When Ba3RhPt6B2 [R-3m] is calculated with DFT (r2SCAN), the reflectance at 450 nm is 46 %, the reflectance at 550 nm is 47 %, the reflectance at 633 nm is 53 % and the reflectance at 650 nm is 54 %.
When Sc6TiSe8 [Fm-3m] is calculated with DFT (r2SCAN), the volume per atom is 21.2 A^3/atom.
We ran r2SCAN+rVV10 on monolayer MoS2 on Pd(100) and found that its energy per unit area to separate the interface into unrelaxed slabs is 1.66 J/m², its sheet-to-surface distance is 2.21 Å, its WF of the contact is 5.16 eV and its VL shift on addition of the two-dimensional layer is -0.0321 eV.
We ran r2SCAN with HSE06 band edges on ScAu on ZnO(0001) (remark: this method failed its lab check) and found that its n-type Schottky barrier height is -0.80 eV and its p-type Schottky barrier height is 3.30 eV.
We ran DFT-PBEsol on VWB2 [Imm2] and found that its mean density of states in a window of roughly ±0.4 eV centred on EF is 0.517 states/eV per atom.
When CoCO3 [Pnma] (at 300 K) is calculated with r2SCAN+U, the 50% quantile of the κL-weighted phonon frequency distribution is 88 1/cm and the 90% quantile of the κL-weighted phonon frequency distribution is 199 1/cm.
When amorphous Mo59Ta29Ni12 is calculated with DFT (r2SCAN) (remark: a learned potential made the glass; some cells are partly ordered), the dens. is 12.0 g cm⁻³.
We ran r2SCAN+rVV10 on GaZr4S8 [R-3m] and found that its volume per atom is 22.9 A^3/atom.